## Sr2Pd2Ga (C2/c)
DFT-r2SCAN results
interband part of Im ε(ω) at a photon energy of 3 eV: 6.4
interband part of Im ε(ω) at a photon energy of 5 eV: 4.8

## rhombohedral Bi6MnTe10 (R-3m, no. 166)
r²SCAN+rVV10 results
effective mass of electrons: 0.26 m0

## orthorhombic Au7Zn2Ga2 (Imm2, no. 44)
DFT-r2SCAN results
Vzz at the Ga nucleus: 4.96 ×10²¹ V/m²
asymmetry parameter of the electric field gradient at Ga: 0.52
Ga quadrupolar coupling magnitude: 20.5 MHz
Ga NQR frequency ν_NQR (highest line): 10.7 MHz

## tetragonal SrTa2O6 (P4/mmm, no. 123), free holes
r²SCAN + spin-orbit coupling results
absolute Seebeck coefficient S(T = 300 K) at doping level N = 1e+18 cm⁻³: 709 μV/K
absolute Seebeck coefficient S(T = 300 K) at doping level N = 1e+19 cm⁻³: 511 μV/K
absolute Seebeck coefficient S(T = 300 K) at doping level N = 1e+20 cm⁻³: 315 μV/K
absolute Seebeck coefficient S(T = 300 K) at doping level N = 1e+21 cm⁻³: 132 μV/K

## orthorhombic Tm2Ni2Al (Immm, no. 71)
DFT-r2SCAN results
formation energy per atom: -0.60 eV per atom

## monoclinic InTaO4, vacancy on the tantalum sublattice
r²SCAN with HSE06 band edges results
remark: further charges may be stable
PL FWHM (300 K, hole capture, initial charge -2): 0.70 eV

## DyAlO3 perovskite
DFT-HSE06 results
remark: 4f levels left out
calculated Eg^dir: 7.46 eV

## cubic perovskite LaFeO3
DFT-r2SCAN results
volumetric mass density: 6.834 g/cm³
mean nearest-neighbour (NN) spacing: 2.108 Å
unit-cell parameter a: 3.893 Å
average of the 12 shortest interatomic distances from the La site: 2.753 Å
experiment: LaFeO3 (perovskite, Pnma): density 6.631 g/cm³ (from unit-cell volume)

## L12 TaCo3 (Pm-3m), Cr substituting for Co, 1 in 24
DFT-PBEsol results
unit-cell parameter a: 3.598 Å
doped-site bond distance d_avg, averaged over the 12 nearest neighbours: 2.561 Å
volume change per atom: 0.761 %

## Li2CdBr4 (P-42m)
DFT-r2SCAN results
formation energy per atom: -1.53 eV per atom

## monoclinic NaLiVBr6 (C2, no. 5)
r²SCAN+U+rVV10 results
energy above the convex hull: 59 meV/atom
volumetric mass density: 3.91 g/cm³

## orthorhombic BaLaMg6 (Amm2, no. 38)
DFT-r2SCAN results
L* (CIELAB colour): 83
a*: 2
colour coordinate b*: 7
colour coordinate C* (CIELAB): 7

## orthorhombic NiGe (001) on top of cubic CaO (100)
r²SCAN+rVV10 with HSE06 band edges results
remark: this method failed a lab check: a barrier's change between two metals on one substrate
n-type barrier height: 2.29 eV
p-type barrier height: 3.02 eV

## monoclinic CaN (C2/m, no. 12)
DFT-r2SCAN results
hole effective mass at 32° from the a axis: 1.4 m0
mh at 32° to the (001) plane normal: 1.6 m0
hole effective mass along [010]: 2.6 m0

## monoclinic NiSi2P3 (Cm, no. 8)
DFT (LDA) results
volume per atom: 16.8 Å3/atom

## SrTeSe2 (Pmn21)
r²SCAN + spin-orbit coupling results
r2SCAN band gap with spin-orbit coupling: 0.86 eV